{"formula": "monoclinic Ba2 I8 Np1", "sg": "No. 12", "xc": "r2SCAN+U", "shortest Np–I bond length [Å]": 3.00, "shortest Ba–I bond length [Å]": 3.32}
{"formula": "Ta3O7F", "sg": "Cmmm", "xc": "r²SCAN", "shortest Ta–O bond length [Å]": 1.90, "shortest Ta–F bond length [Å]": 1.95}
{"formula": "orthorhombic Bi1 Ga1 Y2", "sg": "No. 63", "xc": "r2SCAN+rVV10", "Ga–Ga nearest-neighbor distance [Å]": 2.70, "shortest Y–Bi bond length [Å]": 3.05}
{"formula": "orthorhombic Ca3 Pt2 Sn7", "sg": "No. 65", "xc": "r²SCAN", "shortest Pt–Sn bond length [Å]": 2.58, "shortest Ca–Sn bond length [Å]": 3.28}
{"formula": "tetragonal Al2 Cr2 Mn1 Mo1", "sg": "No. 99", "xc": "r²SCAN", "Cr–Cr nearest-neighbor distance [Å]": 2.53, "shortest Mo–Mn bond length [Å]": 2.59, "shortest Mn–Al bond length [Å]": 2.61, "shortest Mo–Al bond length [Å]": 2.68}
{"formula": "W4Mo3Cr", "sg": "P4/mmm", "xc": "r²SCAN", "shortest W–Cr bond length [Å]": 2.66, "shortest W–Mo bond length [Å]": 2.72}
{"formula": "rhombohedral Na1 O12 Pu3 Rb2", "sg": "No. 166", "xc": "r²SCAN", "shortest Pu–O bond length [Å]": 1.80, "shortest Na–O bond length [Å]": 2.38, "shortest Rb–O bond length [Å]": 3.15}
{"formula": "orthorhombic Ba2 Pd4 Si3", "sg": "No. 64", "xc": "r²SCAN", "shortest Pd–Si bond length [Å]": 2.48, "shortest Ba–Pd bond length [Å]": 3.11}
{"formula": "SrInSn4", "sg": "Immm", "xc": "r²SCAN", "Sn–Sn nearest-neighbor distance [Å]": 2.96, "shortest In–Sn bond length [Å]": 3.26, "shortest Sr–In bond length [Å]": 3.59}
{"formula": "monoclinic Se2 Te5 Y5", "sg": "No. 12", "xc": "r2SCAN+rVV10", "shortest Y–Se bond length [Å]": 2.81, "shortest Y–Te bond length [Å]": 3.00}
{"formula": "α-ZnP2O6", "sg": "C2/c", "xc": "r²SCAN", "shortest P–O bond length [Å]": 1.48, "shortest Zn–O bond length [Å]": 2.01}
{"formula": "orthorhombic In5 Ni1", "sg": "No. 51", "xc": "r²SCAN", "shortest Ni–In bond length [Å]": 2.59}
{"formula": "cubic Co2 V1 Zn1", "sg": "No. 225", "xc": "r²SCAN", "shortest Co–Zn bond length [Å]": 2.47, "shortest V–Co bond length [Å]": 2.47}
{"formula": "orthorhombic Fr2 Pd1 Te2", "sg": "No. 71", "xc": "r2SCAN+rVV10", "shortest Pd–Te bond length [Å]": 2.67, "shortest Fr–Te bond length [Å]": 3.87}
{"formula": "monoclinic As2 Cs1 In1 Zn1", "sg": "No. 12", "xc": "r2SCAN+rVV10", "shortest Zn–As bond length [Å]": 2.53, "shortest In–As bond length [Å]": 2.64, "shortest Cs–As bond length [Å]": 3.65}
{"formula": "trigonal Ta3 V8 W1", "sg": "No. 156", "xc": "r²SCAN", "V–V nearest-neighbor distance [Å]": 2.47, "shortest Ta–V bond length [Å]": 2.86, "shortest V–W bond length [Å]": 2.86}